Simulation summary

SrSnSi3O9 (space group P-6c2, no. 188) by DFT (r2SCAN) -> conduction-band Fröhlich electron–phonon coupling constant 2.74, polaronic binding energy of a conduction electron 164 meV, polaron mass for electrons 0.88 m₀, effective LO phonon energy ħω_LO 57 meV